compound	symmetry	theory	result	experimental value
CaNiCu2Zn2	Amm2	r2SCAN	crystal density 6.47 g/cm³; decomposition energy ΔEd (compound minus competing phases) 12 meV/atom; atomization energy per atom 3.13 eV/atom; DOS(EF) 0.44 per eV per atom	-
NiZrN	P4/nmm	r2SCAN	crystal density 7.61 g/cm³; decomposition energy ΔEd (compound minus competing phases) 87 meV/atom; atomization energy per atom 6.26 eV/atom; DOS(EF) 0.52 per eV per atom	-
Lu2CCl2	R-3m	r2SCAN+rVV10	crystal density 7.18 g/cm³; decomposition energy ΔEd (compound minus competing phases) -51 meV/atom; atomization energy per atom 5.78 eV/atom	-
MoO2Cl2	#127	PBE	crystal density 2.48 g/cm³; atomization energy per atom 4.58 eV/atom	MoO2Cl2 (phase not stated): density = 3.31 g/cm³ (290 K)
Cr3O2(BO3)2	#2	PBE	crystal density 4.30 g/cm³; decomposition energy ΔEd (compound minus competing phases) 41 meV/atom; atomization energy per atom 5.90 eV/atom	-
Rh5Ga2Si	Pbam	r2SCAN	crystal density 10.52 g/cm³; decomposition energy ΔEd (compound minus competing phases) -33 meV/atom; atomization energy per atom 5.37 eV/atom; DOS(EF) 0.42 per eV per atom	-
CaFe2O4	#2	r2SCAN+U	crystal density 4.20 g/cm³	CaFe2O4 (Pnma): density = 4.68 g/cm³
LiLa2SbO6	P21/c	r2SCAN	crystal density 6.48 g/cm³; decomposition energy ΔEd (compound minus competing phases) -11 meV/atom; atomization energy per atom 5.77 eV/atom	-